DFT results

TaNbAu (#129) was studied in HSE12, where its volume equals 18 Å³/atom.
Within PET-OMat-S (machine-learned potential), monoclinic Pt3Si (-3% isotropic strain within the (100) plane) is found to have a volume of 15 Å³/atom.
Within r2SCAN+rVV10, AuIn2Se4 (I-4) is found to have a volume of 27 Å³/atom.
Within r2SCAN, AcWO4Br (#12) is found to have a volume of 22 Å³/atom.
Within r2SCAN+rVV10, Rb2Ni2USe4 (#2) is found to have a volume of 25 Å³/atom.
TiIn2 (#141) was studied in r2SCAN, where its volume equals 20 Å³/atom.
CdInSbS (#160) was studied in r2SCAN+rVV10, where its volume equals 30 Å³/atom.
Within rVV10, AsP3O4F4 (P1) is found to have a volume of 16 Å³/atom.
CuIn2Bi (R3m) (-1.2% biaxial strain in the (0001) plane) was studied in SevenNet-0 (machine-learned potential), where its volume equals 25 Å³/atom.
Ca2Y2O5 (#63) was studied in PBE0, where its volume equals 14 Å³/atom.
Within r2SCAN, Co8CN3 (#12) is found to have a volume of 9 Å³/atom.
Mn2BeAl (#216) was studied in r2SCAN, where its volume equals 12 Å³/atom.